Calculated properties

| crystal | symmetry | case | theory | result |
|---|---|---|---|---|
| MgGa₂Te₄ | I4̄, No. 82 | neutral gallium vacancy, Ga-rich | r2SCAN+rVV10 | formation energy 2.55 eV |
| AgBiO₂ | P2₁/m, No. 11 | at 600 K | r2SCAN+rVV10 | lattice thermal conductivity within one 100 nm grain (a) 2.0 W/(m K); lattice thermal conductivity within one 100 nm grain (b) 2.4 W/(m K); lattice thermal conductivity within one 100 nm grain (c) 1.4 W/(m K) |
| K₂(H₃PO₄)(SeO₄) | Pc, No. 7 | - | r2SCAN | electron effective mass 0.74 m_e |
| KAsF₆ (potassium hexafluoroarsenate(V)) | C2/m, No. 12 | (001) surface, 4.2 Å film | r2SCAN | surface electron affinity 2.93 eV |
| KZrF5 | Immm | (001) surface, 13.7 Å film | HSE06 | surface electron affinity 2.78 eV |
| Ag₃PuCl₆ | R3̄, No. 148 | - | r2SCAN+U | energy above hull 31 meV/atom; density 4.93 g/cm³ |
| cubic YNiBi (100)/rhombohedral CuAlO₂ (011̄2) heterojunction | - | - | r2SCAN+rVV10 with HSE06 band edges | valence offset (film less substrate) 2.33 eV; conduction offset (film less substrate) -0.95 eV |
| Y₂SiAt₂ | R3̄m, No. 166 | - | r2SCAN+rVV10 shifted to the HSE06 gap | calculated onset above band gap 0.49 eV; onset of direct absorption at 10 per μm 0.99 eV; efficiency of an ideal solar cell 0.5 μm thick by direct absorption 9.4 % |
| Ca₅TaN₅ | Pbcm, No. 57 | - | r2SCAN | isochoric specific heat at 298 K 0.494 J/(g K) |
| Be2GeSiP4 | I-4 | Sb on Ge's site | HSE06 | transition level above valence band (+1/0) 1.53 eV; transition level below conduction band (+1/0) 0.04 eV |
| Fm-3m SrS(100) on I-42d CuInSe2(110) | - | - | r2SCAN+rVV10 | work of separation 0.392 J/m²; shortest distance across 2.61 Å; interface dipole -1.13 eV |
| MgMnTiS₄ | Imma, No. 74 | - | r2SCAN | rms displacement at 298 K (Mg, a) 0.104 Å; rms displacement at 298 K (Mg, b) 0.113 Å; rms displacement at 298 K (Mg, c) 0.103 Å; rms displacement at 298 K (Mn, a) 0.106 Å; rms displacement at 298 K (Mn, b) 0.103 Å; rms displacement at 298 K (Mn, c) 0.133 Å |